Calculated properties

According to MACE-MPA-0 (machine-learned potential), CuInO3Pb2S (space group No. 129) (remark: doubtful: it relaxed to a cell whose proportions differ from the given one's by over 8%) has a conventional cell volume of 281.3 Å³ and a number of formula units Z of 2.
At the PET-OMat-S (machine-learned potential) level, InTe3Zr2 (space group No. 164) shows a conventional cell volume of 173.3 Å³, a number of formula units Z of 1 and a volume per atom of 28.88 Å³.
According to r2SCAN+rVV10, Cl2CsIn (space group No. 166) has a conventional cell volume (hexagonal axes) of 434.8 Å³ and a number of atoms in the cell of 12.
According to r2SCAN+D3(BJ)+SOC, AlIn3Ta6Zn2 (space group No. 107) has a conventional cell volume of 417.3 Å³ and a number of formula units Z of 2.
At the rSCAN level, Ag3In (space group No. 187) shows a conventional cell volume (Z = 1) of 75.19 Å³ and a volume per atom of 18.80 Å³.
At the DFT (LDA) level, CaO6SnSrTi (space group No. 25) shows a conventional cell volume of 122.2 Å³ and a number of formula units Z of 1.
According to PET-OMat-S (machine-learned potential), As4BaMg2Sr3 (space group No. 8) has a conventional cell volume of 608.7 Å³ and a number of formula units Z of 2.
At the DFT-PBEsol level, Sr2Pb4Te3Se3 (space group C2/m) shows a conventional cell volume of 759.3 Å³ and a number of atoms in the cell of 24.
According to PET-MAD-S 1.6 (machine-learned potential), Al2SeS2 (space group Cc) has a conventional cell volume of 461.4 Å³ and a number of formula units Z of 4.
At the PET-OMat-S (machine-learned potential) level, mu-Co7Nb6 (space group No. 166) shows a conventional cell volume (hexagonal axes, Z = 3) of 536.9 Å³.
According to r2SCAN+rVV10, S4TaTi (space group No. 12) has a conventional cell volume of 232.7 Å³ and a number of atoms in the cell of 12.
According to r2SCAN+rVV10, LiBa2AlSi2 (space group P-4m2) has a conventional cell volume of 154.1 Å³, a number of formula units Z of 1 and a volume per atom of 25.68 Å³.
At the DFT-r2SCAN level, Na2O4U (space group No. 139) shows a conventional cell volume of 219.0 Å³ and a number of formula units Z of 2.
At the DFT-r2SCAN level, GeTeTm2 (space group No. 166) shows a conventional cell volume (hexagonal axes, Z = 3) of 316.9 Å³.
According to r2SCAN+rVV10, CsKS2 (space group No. 194) has a conventional cell volume of 279.9 Å³, a number of formula units Z of 2 and a volume per atom of 34.99 Å³.
At the DFT-PBE level, CdSnTe3 (space group R3m) shows a conventional cell volume (hexagonal axes, Z = 3) of 463.1 Å³ and a volume per atom of 30.87 Å³.
According to r2SCAN+rVV10, S2Sn (space group No. 165) has a conventional cell volume of 1023 Å³, a number of atoms in the cell of 42 and a volume per atom of 24.36 Å³.
According to DFT-r2SCAN, Be3N4W (space group No. 215) has a conventional cell volume (8 atoms) of 71.52 Å³ and a volume per atom of 8.940 Å³.
According to DFT-r2SCAN, HgPb5Se6 (space group No. 12) has a conventional cell volume (Z = 2) of 685.6 Å³ and a volume per atom of 28.57 Å³.
At the bond-order (force field) level, Cd2SeTe (space group No. 26) shows a conventional cell volume of 245.1 Å³ and a number of formula units Z of 2.
At the DFT-PBEsol level, Pd2Si (space group No. 139) shows a conventional cell volume of 82.70 Å³ and a number of atoms in the cell of 6.
According to DFT-r2SCAN, MgO8Sb2Zr (space group No. 71) has a conventional cell volume of 282.5 Å³ and a number of atoms in the cell of 24.
At the DFT-r2SCAN level, B3C10N3 (space group Cm) shows a conventional cell volume (96 atoms) of 893.8 Å³.
According to DFT-r2SCAN, Co3Fe2Mn (space group No. 164) has a conventional cell volume (Z = 1) of 69.00 Å³.